DFT results

With r²SCAN+rVV10, we obtain for RuSbTe4 (P1, No. 1) a magnetic moment of 0.00 μB/formula unit.
With rev-vdW-DF2, we obtain for the calcium manganese iodide Ca2MnI6 (P-31m, No. 162) (remark: another spin order may be lower) a magnetic moment of 5.00 μB/formula unit.
With r²SCAN+U+rVV10, we obtain for the iron fluoride FeF6 (C2/c, No. 15) a magnetic moment of 4.00 μB/formula unit.
With r²SCAN+rVV10, we obtain for BiSc2SbO8 (Imm2, No. 44) a magnetic moment of 0.00 μB/formula unit.
Calculations on NbAl2Mn3 intermetallic (P4/mmm, No. 123) with r2SCAN (remark: another spin order may be lower) yield a magnetic moment of 8.17 μB/formula unit.
Calculations on FeIr4Ni2Pd intermetallic (Pm, No. 6) with MGGAC (remark: another spin order may be lower) yield a magnetic moment of 7.03 μB/formula unit.
Calculations on the barium manganese ruthenium oxide Ba4MnRuO8 (Cmmm, No. 65) with r²SCAN+U yield a magnetic moment of 0.00 μB/formula unit.
With rev-vdW-DF2, we obtain for LiSO3F (C2/m, No. 12) a magnetic moment of 0.00 μB/formula unit.
With r2SCAN, we obtain for the cesium rhenium fluoride Cs2ReF6 (P-3m1, No. 164) a magnetic moment of 0.00 μB/formula unit.
With r2SCAN, we obtain for the barium calcium technetium oxide BaCaTc2O6 (Pmn21, No. 31) a magnetic moment of 0.00 μB/formula unit.
With PBE, we obtain for MnBe4Zn intermetallic (F-43m, No. 216) a magnetic moment of 2.69 μB/formula unit.
Calculations on the lithium iodide LiI3 (P42/mcm, No. 132) with r²SCAN+D4 yield a magnetic moment of 0.00 μB/formula unit.